- Cs3AuSn4 (Pmmn): DFT (PBE) ΔEf -0.4 eV per atom